* hexagonal Ti3GeN2 in P6_3/mmc: GGA-PBEsol cell volume V (Z = 2) 136.6 Å³
* RbBaP in F-43m: r²SCAN cell volume V 471.9 Å³, number of formula units Z 4
* rhombohedral dysprosium aluminate in R-3c: PET-OMat-S (machine-learned potential) cell volume V (hexagonal axes, 30 atoms) 310.0 Å³
* tetragonal Ba2PbHfO6 in P4/mmm: GGA-PBEsol cell volume V (Z = 1) 151.5 Å³
* trigonal Sb4SiSe4 in P-3m1: r2SCAN+rVV10 cell volume V (Z = 1) 240.9 Å³, volume per atom 26.77 Å³
* Ho2O2(SO4) in C2/c: r2SCAN+rVV10 cell volume V (36 atoms) 411.1 Å³
* Mg4Rh7As6 in Im-3m: r²SCAN cell volume V (34 atoms) 527.7 Å³
* monoclinic GeSe15O32 in Cm: HSE06+D3 cell volume V (Z = 2) 1361 Å³
* rhombohedral AuVO3 in R-3: r2SCAN+rVV10 cell volume V (hexagonal axes) 358.8 Å³, number of atoms in the cell 30
* orthorhombic ruthenium monosilicide in Pnma: r2SCAN+rVV10 cell volume V 106.7 Å³, number of atoms in the cell 8
* cubic tin in Pm-3m: GGA-PBEsol cell volume V 27.88 Å³, number of atoms in the cell 1, volume per atom 27.88 Å³
* InP in R-3m: PET-OMat-S+D3(BJ) (machine-learned potential) cell volume V (hexagonal axes) 308.4 Å³, number of atoms in the cell 12
* monoclinic HgIn2PbICl3 in Cm: GGA-PBEsol cell volume V 474.0 Å³, number of formula units Z 2
* rhombohedral titanium in R-3m: EAM (force field) cell volume V (hexagonal axes, 9 atoms) 161.0 Å³, volume per atom 17.89 Å³
* PdCuAu4 in C2/m: r²SCAN cell volume V (Z = 2) 195.6 Å³, volume per atom 16.30 Å³
* tetragonal CaPbMo2O8 in I-4: r²SCAN cell volume V (24 atoms) 336.5 Å³
* monoclinic TaNb5C3N3 in Cm: SevenNet-0 (machine-learned potential) cell volume V 269.1 Å³, number of formula units Z 2
* monoclinic Fe4Pt2Pd3 in C2/m: PET-OMat-S (machine-learned potential) cell volume V (Z = 2) 253.8 Å³
* cubic NaCaAlH6 in F-43m: r²SCAN cell volume V 363.9 Å³, number of formula units Z 4
* tetragonal rubidium indium diselenide in I-42d: r2SCANh cell volume V (16 atoms) 545.4 Å³
* trigonal GaB2N2P in P3m1: MACE-MPA-0 (machine-learned potential) cell volume V (6 atoms) 58.97 Å³
* monoclinic Nd2MgNiO6 in P2_1/c: r2SCAN+U cell volume V (20 atoms) 223.2 Å³, volume per atom 11.16 Å³
* monoclinic K2BaSnSeS3 in Cc: r²SCAN cell volume V 951.0 Å³, number of atoms in the cell 32
* monoclinic Ag3SnP7 in P2_1/m: LDA cell volume V (Z = 2) 418.8 Å³